Simulation summary

* Rb3TbAc2Se6 (rubidium terbium actinium selenide) in C2/m: r2SCAN+rVV10 (remark: 4f levels left out) calculated VBM–CBM gap 2.63 eV
* Pd(111)/La2SiO5(−101): r2SCAN+rVV10 with HSE06 band edges n-SBH 3.44 eV
* Ti3BBi in Cmcm: DFT (r2SCAN) mean imaginary part of the interband dielectric function from 800 to 2500 nm 25
* MgHgSe2 (magnesium mercury selenide) in P3m1: r2SCAN+rVV10 shifted to the HSE06 gap calculated optical absorption onset relative to Eg 0.06 eV, photon energy at which the direct absorption coefficient reaches 10 μm⁻¹ 2.67 eV, α_direct at λ = 589 nm 6.9 per μm, ideal solar cell efficiency for a 0.5 μm thick absorber with direct absorption only 30.6 %
* Na2CoV2O4F6·2H2O in P21/c: r2SCAN+U average electron effective mass 7.10 m_e
* BaTaVO6 in P3, holes: HSE06 with spin–orbit coupling Seebeck coefficient at 600 K and a carrier concentration of 1e+18 cm⁻³ 772 uV/K, Seebeck coefficient at 600 K and a carrier concentration of 1e+19 cm⁻³ 574 uV/K, Seebeck coefficient at 600 K and a carrier concentration of 1e+20 cm⁻³ 380 uV/K, Seebeck coefficient at 600 K and a carrier concentration of 1e+21 cm⁻³ 207 uV/K
* Ba3Al2WO9 (barium aluminum tungsten oxide) in P-3m1: PET-OMat-S+D3(BJ) (machine-learned potential) (remark: without LO-TO splitting) ω_max(Γ) 748 cm-1
* rock-salt magnesium monoxide, conduction-band electrons: r2SCAN with spin–orbit coupling Seebeck coefficient at 600 K and a carrier concentration of 1e+18 cm⁻³ -455 uV/K, Seebeck coefficient at 600 K and a carrier concentration of 1e+19 cm⁻³ -261 uV/K, Seebeck coefficient at 600 K and a carrier concentration of 1e+20 cm⁻³ -98 uV/K
* orthorhombic zinc monoantimonide, point defect Sn_Sb: hybrid DFT (HSE06) ε(0/−1) − Ev 0.00 eV, Ec − ε(0/−1) 0.62 eV
* In3Al4P6As in R3m: DFT (r2SCAN) average electron effective mass 0.37 m_e
* intermetallic CaAuIn(100) in Pnma, 10.9 Å film: HSE12 calculated VBM–CBM gap 0.00 eV
* Cu3Zn3Te2O12 in I2_13: r2SCAN+U Te 5p PDOS per atom integrated over occupied states 1.2, VBM-referenced center of mass of the occupied Te 5p partial DOS -5.94 eV, O 2p PDOS per atom integrated over occupied states 5.2, VBM-referenced center of mass of the occupied O 2p partial DOS -3.11 eV
* Ca2Ir5Si4 in Fmmm: DFT (r2SCAN) ρ × λ (worst axis) 49.3 ×10⁻¹⁶ Ω m²
* 6H-Ba4Sb2O9: DFT (r2SCAN) energy above the hull (EAH) 16 meV atom⁻¹, cohesive energy (E_coh) 5.06 eV per atom, D_calc 5.87 g/cm^3, formation energy with SOC -2.464 eV per atom
* NbTe2Br2 in P-1: HSE06+D3(BJ) bulk modulus 33 GPa
* DyCoC (dysprosium cobalt carbide) in P4_2/mmc, (001) face, top layer Dy, then CoC: DFT (r2SCAN) work function Φ 3.31 eV
* Sr4SiTeSe in Pnma: G0W0@r2SCAN (with r2SCAN's spin-orbit coupling added) minimum vertical band gap from one-shot GW with spin-orbit coupling 1.13 eV, smallest vertical gap minus band gap by single-shot GW including spin-orbit effects 0.00 eV
* Au4SiBi in Cmcm: DFT (r2SCAN) Au–Si nearest-neighbor distance 2.44 Å, Au–Bi nearest-neighbor distance 2.98 Å
* Bi2MnF12 (bismuth manganese fluoride) in P1: r2SCAN+U elastic constant C44 15.0 GPa, elastic constant C55 53.5 GPa, elastic constant C66 14.6 GPa, elastic constant C14 2.7 GPa, elastic constant C15 -6.0 GPa, elastic constant C16 -4.0 GPa
* a-B0.9Ca0.1O1.45 deposited on GaSb: dielectric-dependent PBE0 (remark: a learned potential made the glass; this method failed its lab check) calculated band-gap energy of the gate insulator 9.472 eV
* a-Si–Mg–O–N (30.5 at.% Si, 9.1 at.% Mg, 41.1 at.% O and 19.3 at.% N): r2SCAN+rVV10 (remark: a learned potential made the glass) harmonic heat capacity at 500 K 0.988 kJ/(kg K), harmonic heat capacity at 600 K 1.05 kJ/(kg K)
* GaZr4N3 in P63/mmc: DFT (r2SCAN) absorption cross section per particle volume (C_abs/V) for a small sphere immersed in water, 400 to 700 nm 20 μm²/μm³, absorption cross section per particle volume (C_abs/V) for a small sphere immersed in water, 700 to 1350 nm 3.8 μm²/μm³
* CuAu-ordered GaAlAs2 in P-4m2, interstitial Al: r2SCAN with HSE06 band edges (remark: further charges may be stable) number of unpaired electrons in the +3 charge state 0.00, number of unpaired electrons in the +2 charge state 1, number of unpaired electrons in the +1 charge state 0.00
* Ba5Nb4O15 in P-3m1, (01-11) surface, ending in BaO2 over O and, on the other side, ending in O over Ba: DFT (r2SCAN) average surface energy 1.00 J/m², occupied surface-state energy relative to the VBM 0.68 eV, average isotropic surface stress (positive = tensile) 1.2 N/m